Calculated properties

## SrPd$_2$AsP (space group I4/mmm)
r2SCAN results
color coordinate L*: 73
a* (CIELAB colour): -1
CIE 1976 b* coordinate: 11
CIELAB chroma C*: 11

## La$_4$In (space group I4/m)
r2SCAN results
color coordinate L*: 87
a* (CIELAB colour): -2
CIE 1976 b* coordinate: 1
CIELAB chroma C*: 2

## ZrRhPtZn (space group I$\bar{4}$m2)
r2SCAN results
color coordinate L*: 77
a* (CIELAB colour): 0.00
CIE 1976 b* coordinate: 1
CIELAB chroma C*: 1

## Pd$_7$CuAg$_4$ (space group P$\bar{3}$m1)
r2SCAN results
color coordinate L*: 82
a* (CIELAB colour): 2
CIE 1976 b* coordinate: 3
CIELAB chroma C*: 4

## SrY$_2$Ag$_2$Al$_7$ (space group R$\bar{3}$m)
r2SCAN results
color coordinate L*: 81
a* (CIELAB colour): -2
CIE 1976 b* coordinate: 2
CIELAB chroma C*: 3

## SrRh2Ga2 (space group P4/nmm)
r2SCAN results
color coordinate L*: 81
a* (CIELAB colour): 1
CIE 1976 b* coordinate: 3
CIELAB chroma C*: 3

## HfTiMn2 (space group P4/mmm)
r2SCAN results
color coordinate L*: 69
a* (CIELAB colour): 2
CIE 1976 b* coordinate: 0.00
CIELAB chroma C*: 2

## CaYSc2 (space group P4mm)
r2SCAN results
color coordinate L*: 79
a* (CIELAB colour): -1
CIE 1976 b* coordinate: 7
CIELAB chroma C*: 7

## LaPd$_2$Bi (space group Pmmn)
r2SCAN results
color coordinate L*: 70
a* (CIELAB colour): 6
CIE 1976 b* coordinate: 5
CIELAB chroma C*: 7

## Ca$_2$Hg (space group Pnma)
r2SCAN results
color coordinate L*: 85
a* (CIELAB colour): -1
CIE 1976 b* coordinate: 0.00
CIELAB chroma C*: 1

## CrRh$_2$O$_6$ (space group P$\bar{3}$1m)
r2SCAN results
color coordinate L*: 61
a* (CIELAB colour): -4
CIE 1976 b* coordinate: 0.00
CIELAB chroma C*: 4

## NbPd$_6$Ag (space group P4/mmm)
r2SCAN results
color coordinate L*: 85
a* (CIELAB colour): -1
CIE 1976 b* coordinate: 2
CIELAB chroma C*: 3

## YCu$_8$Zn$_3$ (space group P3m1)
r2SCAN results
color coordinate L*: 85
a* (CIELAB colour): 2
CIE 1976 b* coordinate: 6
CIELAB chroma C*: 6

## HfTi$_2$InB (space group P4/mmm)
r2SCAN results
color coordinate L*: 78
a* (CIELAB colour): -4
CIE 1976 b* coordinate: -3
CIELAB chroma C*: 5

## UB$_2$C (space group R$\bar{3}$m)
r2SCAN results
color coordinate L*: 73
a* (CIELAB colour): 2
CIE 1976 b* coordinate: 3
CIELAB chroma C*: 3